DFT results

We ran PET-OMAD-S (machine-learned potential) on chalcopyrite MgSnP2 and found that its unit cell volume is 397.1 Å³ and its number of atoms in the cell is 16.

We ran PBEsol on monoclinic Ba2LaSbO6 [C2/m] and found that its unit cell volume is 320.2 Å³ and its number of formula units Z is 2.

When Y3Mg2Tl [P-3m1] is calculated with WC, the unit cell volume is 157.7 Å³ and the number of formula units Z is 1.

We ran r2SCAN on orthorhombic Ca2HfNb3Ir4 [C222] and found that its volume of the conventional unit cell is 418.2 Å³ and its number of atoms in the cell is 20.

We ran HSE06 on SnGe3 [Cm] and found that its cell volume V is 207.2 Å³ and its number of formula units Z is 2.

When body-centered cubic Au is calculated with PBE, the volume of the unit cell (2 atoms) is 36.58 Å³ and the volume per atom is 18.29 Å³.

We ran PBE+D3 on Ga2AlInAs2Bi2 [Pm] and found that its unit cell volume is 234.2 Å³ and its number of formula units Z is 1.

When LiAg3Br4 [Pm-3m] is calculated with PET-OMAD-S (machine-learned potential), the cell volume V is 180.0 Å³, the number of atoms in the cell is 8 and the volume per atom is 22.50 Å³.

We ran PET-MAD-S 1.6 (machine-learned potential) on orthorhombic V2Rh3 [Immm] and found that its conventional cell volume (Z = 2) is 136.6 Å³.

We ran r2SCAN+rVV10 on RuIrO5 [P4/nmm] and found that its volume of the conventional unit cell (Z = 2) is 181.7 Å³.

When Sr5In2Bi6 [Pbam] is calculated with r2SCAN+rVV10, the cell volume V is 924.8 Å³ and the number of atoms in the cell is 26.

We ran r2SCAN on rhombohedral Sc4Co2Cu [R-3m] and found that its unit-cell volume (hexagonal axes) is 363.8 Å³, its number of formula units Z is 3 and its volume per atom is 17.33 Å³.

We ran PBEsol on monoclinic Li4S3OH4 [Pm] and found that its unit cell volume (Z = 1) is 156.7 Å³.

When MgCu2-type ZrV2 is calculated with SevenNet-l3i5 (machine-learned potential), the cell volume V (24 atoms) is 397.9 Å³.

When tetragonal NpSbTe [P4/nmm] is calculated with r2SCAN, the cell volume V (Z = 2) is 177.2 Å³.

When trigonal Hg6S3SeTe2 [P3m1] is calculated with Stillinger-Weber (force field), the cell volume (12 atoms) is 337.7 Å³.